Calculations on Sc7Ir2Te2 (Imm2) with r2SCAN yield an imaginary part of the interband dielectric function at 0.5 eV of 46, an imaginary part of the interband dielectric function at 0.75 eV of 36, an imaginary part of the interband dielectric function at 1 eV of 32, an imaginary part of the interband dielectric function at 1.25 eV of 25, an imaginary part of the interband dielectric function at 1.5 eV of 18 and an imaginary part of the interband dielectric function at 2 eV of 12.
With r2SCAN, we obtain for Sr₂Pd₄Al₃ (Cmce, no. 64) an imaginary part of the interband dielectric function at 3 eV of 8.5 and an imaginary part of the interband dielectric function at 5 eV of 5.2.
With r2SCAN, we obtain for VB3 (C2/m) an imaginary part of the interband dielectric function at 3 eV of 17 and an imaginary part of the interband dielectric function at 5 eV of 10.
Calculations on TbPdIn (P6̄2m, no. 189) with r2SCAN yield an imaginary part of the interband dielectric function at 0.5 eV of 34, an imaginary part of the interband dielectric function at 0.75 eV of 27, an imaginary part of the interband dielectric function at 1 eV of 27, an imaginary part of the interband dielectric function at 1.25 eV of 29, an imaginary part of the interband dielectric function at 1.5 eV of 18 and an imaginary part of the interband dielectric function at 2 eV of 15.
With r2SCAN, we obtain for CuAu₂Zn₆ (C2/m, no. 12) an imaginary part of the interband dielectric function at 0.5 eV of 83, an imaginary part of the interband dielectric function at 0.75 eV of 41, an imaginary part of the interband dielectric function at 1 eV of 35, an imaginary part of the interband dielectric function at 1.25 eV of 32, an imaginary part of the interband dielectric function at 1.5 eV of 27 and an imaginary part of the interband dielectric function at 2 eV of 19.
Calculations on Ba3AuO (C2/m) with r2SCAN+rVV10 yield an imaginary part of the interband dielectric function at 3 eV of 2.2 and an imaginary part of the interband dielectric function at 5 eV of 4.5.
With r2SCAN, we obtain for GdAl₃C₃ (P6₃/mmc, no. 194) an imaginary part of the interband dielectric function at 0.5 eV of 0.61, an imaginary part of the interband dielectric function at 0.75 eV of 0.48, an imaginary part of the interband dielectric function at 1 eV of 2.1, an imaginary part of the interband dielectric function at 1.25 eV of 3.7, an imaginary part of the interband dielectric function at 1.5 eV of 4.8 and an imaginary part of the interband dielectric function at 2 eV of 5.8.
With r2SCAN, we obtain for Ir₄CuAl₅ (P4/mmm, no. 123) an imaginary part of the interband dielectric function at 0.5 eV of 34, an imaginary part of the interband dielectric function at 0.75 eV of 34, an imaginary part of the interband dielectric function at 1 eV of 31, an imaginary part of the interband dielectric function at 1.25 eV of 32, an imaginary part of the interband dielectric function at 1.5 eV of 30 and an imaginary part of the interband dielectric function at 2 eV of 17.
With r2SCAN, we obtain for Mg2Sn3 (Imma) an imaginary part of the interband dielectric function at 0.5 eV of 119, an imaginary part of the interband dielectric function at 0.75 eV of 69, an imaginary part of the interband dielectric function at 1 eV of 37, an imaginary part of the interband dielectric function at 1.25 eV of 18, an imaginary part of the interband dielectric function at 1.5 eV of 11 and an imaginary part of the interband dielectric function at 2 eV of 5.0.
With r2SCAN, we obtain for Y₃Mg₂Zr₂ (Cmmm, no. 65) an imaginary part of the interband dielectric function at 0.5 eV of 76, an imaginary part of the interband dielectric function at 0.75 eV of 50, an imaginary part of the interband dielectric function at 1 eV of 35, an imaginary part of the interband dielectric function at 1.25 eV of 29, an imaginary part of the interband dielectric function at 1.5 eV of 27 and an imaginary part of the interband dielectric function at 2 eV of 18.
With r2SCAN, we obtain for Sr5Rh14B10 (Fmmm) an imaginary part of the interband dielectric function at 0.5 eV of 59, an imaginary part of the interband dielectric function at 0.75 eV of 39, an imaginary part of the interband dielectric function at 1 eV of 30, an imaginary part of the interband dielectric function at 1.25 eV of 25, an imaginary part of the interband dielectric function at 1.5 eV of 20 and an imaginary part of the interband dielectric function at 2 eV of 17.
With r2SCAN, we obtain for Ca₂AuAl (Amm2, no. 38) an imaginary part of the interband dielectric function at 3 eV of 4.7 and an imaginary part of the interband dielectric function at 5 eV of 4.2.
With r2SCAN, we obtain for LaCoC₂ (Amm2, no. 38) an imaginary part of the interband dielectric function at 0.5 eV of 3.7, an imaginary part of the interband dielectric function at 0.75 eV of 6.1, an imaginary part of the interband dielectric function at 1 eV of 19, an imaginary part of the interband dielectric function at 1.25 eV of 24, an imaginary part of the interband dielectric function at 1.5 eV of 19 and an imaginary part of the interband dielectric function at 2 eV of 14.
Calculations on Li₂As (P6̄2c, no. 190) with r2SCAN yield an imaginary part of the interband dielectric function at 3 eV of 5.4 and an imaginary part of the interband dielectric function at 5 eV of 13.
With r2SCAN, we obtain for BaRhPdSb₂ (P4/nmm, no. 129) an imaginary part of the interband dielectric function at 0.5 eV of 58, an imaginary part of the interband dielectric function at 0.75 eV of 38, an imaginary part of the interband dielectric function at 1 eV of 29, an imaginary part of the interband dielectric function at 1.25 eV of 19, an imaginary part of the interband dielectric function at 1.5 eV of 12 and an imaginary part of the interband dielectric function at 2 eV of 5.5.
Calculations on Pd₃Bi₂Sb₂ (C2/m, no. 12) with r2SCAN yield an imaginary part of the interband dielectric function at 3 eV of 11 and an imaginary part of the interband dielectric function at 5 eV of 6.4.